DFT results

Calculations on Ho$_{4}$Na$_{5}$Si$_{4}$O$_{16}$F (I-4, #82) (300 K) with r²SCAN yield a median speed of heat-carrying phonons of 2.9 km s⁻¹.